Computed values

formula  functional  remark  VBM of SnS relative to PtTeSe [eV]
bilayer with PtTeSe on top of SnS  r2SCAN+rVV10 with HSE06 band edges  this method failed a lab check: barrier for holes  0.125